Computed values

## KTlO2 [R-3m, #166], conduction electrons
HSE06 + spin-orbit coupling results
Seebeck coefficient at 300 K (doping 1e+18 per cm³): -349 μV/K
Seebeck coefficient at 300 K (doping 1e+19 per cm³): -165 μV/K
Seebeck coefficient at 300 K (doping 1e+20 per cm³): -47 μV/K